First-principles data

With r2SCAN, we obtain for a (001)-oriented film of Rh2Ta (about 12 Å thick, with Ni for the outermost Rh) a workfunction of 3.82 eV.
With r2SCAN, we obtain for the (20-1) surface of La2AuSn2 in C2/m (ending in La over LaSn) a workfunction of 2.82 eV.
With r2SCAN, we obtain for the (100) surface of cubic TcTa in Pm-3m a workfunction of 3.12 eV.
With r2SCAN, we obtain for the (10-10) surface of hexagonal TaSnS2 in P63/mmc (Ta termination above Sn2S4) a workfunction of 4.18 eV.